Computed values

r2SCAN+U run on Mn2 Na4 O5 (No. 70) finished: elastic constant (C44) = 54.7 GPa, elastic constant (C55) = 59.4 GPa, elastic constant (C66) = 36.1 GPa
r2SCAN run on Ag3 Mg2 Zn3 (No. 47) finished: elastic constant (C44) = 58.3 GPa, elastic constant (C55) = 55.8 GPa, elastic constant (C66) = 42.6 GPa
r2SCAN run on LaIr2O6 (P-31m) finished: elastic constant (C11) = 237 GPa, elastic constant (C12) = 158 GPa, elastic constant (C13) = 117 GPa, elastic constant (C33) = 159 GPa, elastic constant (C44) = 55.3 GPa, elastic constant (C15) = 14.8 GPa
r2SCAN run on Pt1 Sn1 Zr6 (No. 200) finished: elastic constant (C11) = 217 GPa, elastic constant (C12) = 68.7 GPa, elastic constant (C44) = 36.9 GPa
r2SCAN run on Nb3 Ru1 Ta2 (No. 65) finished: elastic constant (C11) = 317 GPa, elastic constant (C12) = 176 GPa, elastic constant (C13) = 146 GPa, elastic constant (C22) = 310 GPa, elastic constant (C23) = 153 GPa, elastic constant (C33) = 318 GPa
r2SCAN+U run on Ba4 Nb3 O12 Ti1 (No. 229) finished: elastic constant (C11) = 334 GPa, elastic constant (C12) = 106 GPa, elastic constant (C44) = 97.5 GPa
r2SCAN run on O8 Pd3 Zn2 (No. 12) finished: elastic constant (C11) = 175 GPa, elastic constant (C12) = 82.5 GPa, elastic constant (C13) = 130 GPa, elastic constant (C22) = 289 GPa, elastic constant (C23) = 109 GPa, elastic constant (C33) = 272 GPa
r2SCAN run on C1 Ge2 Mn2 Sc2 (No. 139) finished: elastic constant (C11) = 208 GPa, elastic constant (C12) = 64.7 GPa, elastic constant (C13) = 28.6 GPa, elastic constant (C33) = 217 GPa, elastic constant (C44) = 46.9 GPa, elastic constant (C66) = 87.6 GPa
r2SCAN run on Pd8SnBi2 (C2/m) finished: elastic constant (C46) = -4.3 GPa
r2SCAN run on PZT 75/25 (No. 6) finished: elastic constant (C11) = 152 GPa, elastic constant (C12) = 98.4 GPa, elastic constant (C13) = 110 GPa, elastic constant (C22) = 242 GPa, elastic constant (C23) = 77.4 GPa, elastic constant (C33) = 187 GPa
r2SCAN+rVV10 run on C18H12CrF6 (P-1) finished: elastic constant (C45) = 1.3 GPa, elastic constant (C46) = 0.4 GPa, elastic constant (C56) = -1.4 GPa
r2SCAN run on Np1 Pt1 (No. 63) finished: elastic constant (C11) = 133 GPa, elastic constant (C12) = 76.7 GPa, elastic constant (C13) = 94.0 GPa, elastic constant (C22) = 152 GPa, elastic constant (C23) = 93.2 GPa, elastic constant (C33) = 138 GPa
r2SCAN run on Sr2MgPt2Sn3 (Cm) finished: elastic constant (C11) = 76.7 GPa, elastic constant (C12) = 36.9 GPa, elastic constant (C13) = 26.4 GPa, elastic constant (C22) = 125 GPa, elastic constant (C23) = 64.7 GPa, elastic constant (C33) = 99.1 GPa
r2SCAN run on Ba5CaMg6 (Immm) finished: elastic constant (C11) = 37.6 GPa, elastic constant (C12) = 13.7 GPa, elastic constant (C13) = 1.7 GPa, elastic constant (C22) = 25.2 GPa, elastic constant (C23) = 14.6 GPa, elastic constant (C33) = 36.6 GPa
r2SCAN run on NaCuZr2F11 (P-1) finished: elastic constant (C24) = 2.6 GPa, elastic constant (C25) = -2.0 GPa, elastic constant (C26) = 10.0 GPa, elastic constant (C34) = 28.4 GPa, elastic constant (C35) = -37.0 GPa, elastic constant (C36) = -8.2 GPa
r2SCAN run on Ge4 Ir3 (No. 12) finished: elastic constant (C44) = 66.7 GPa, elastic constant (C55) = 69.3 GPa, elastic constant (C66) = 70.6 GPa, elastic constant (C15) = -18.1 GPa, elastic constant (C25) = -5.2 GPa, elastic constant (C35) = 26.8 GPa